Calculated properties

At the GFN1-xTB (tight binding) level, C$_{3}$Si$_{5}$ in R3m, no. 160 shows a cell volume (hexagonal axes) of 328.7 Å³ and a number of atoms in the cell of 24.

According to MACE-MPA-0 (machine-learned potential), indium aluminum antimonide (In$_{5}$Al$_{2}$Sb$_{7}$) in R3m, no. 160 has a cell volume (hexagonal axes) of 1439 Å³ and a number of atoms in the cell of 42.

According to SevenNet-l3i5 (machine-learned potential), ordered Hf$_{0.25}$Zr$_{0.75}$Se$_{2}$ in P1, no. 1 has a cell volume (12 atoms) of 280.8 Å³ and a volume per atom of 23.40 Å³.

According to GGA-PBE, magnesium iridium phosphide (Mg$_{2}$IrP) in P6$_{3}$/mmc, no. 194 has a cell volume (8 atoms) of 132.6 Å³ and a volume per atom of 16.57 Å³.

According to PET-OMat-S (machine-learned potential), zinc cobalt aluminum oxide (ZnCoAl$_{4}$O$_{8}$) in F-43m, no. 216 has a cell volume (Z = 4) of 547.1 Å³ and a volume per atom of 9.770 Å³.

According to r2SCAN+rVV10, nickel titanium telluride (NiTi$_{2}$Te$_{5}$) in P-3m1, no. 164 has a cell volume (16 atoms) of 395.0 Å³.

According to GGA-PBE, GeSeS in Cc, no. 9 has a cell volume (Z = 12) of 1142 Å³.

At the GGA-PBEsol level, TiNb2C2 in R-3m shows a cell volume (hexagonal axes) of 183.8 Å³ and a number of formula units Z of 3.

According to HSE, TiTaSi$_{3}$C$_{5}$ in P3m1, no. 156 has a cell volume (10 atoms) of 116.2 Å³ and a volume per atom of 11.62 Å³.

According to r2SCAN+rVV10, iron(III) iodate (Fe(IO$_{3}$)$_{3}$) in P6$_{3}$, no. 173 has a cell volume (26 atoms) of 375.7 Å³ and a volume per atom of 14.45 Å³.

According to HSE, titanium nitride fluoride (TiNF) in Imma, no. 74 has a cell volume of 151.1 Å³ and a number of atoms in the cell of 12.

According to GGA-PBEsol, Li7Ni2 in P-31m has a cell volume of 126.0 Å³, a number of atoms in the cell of 9 and a volume per atom of 14.00 Å³.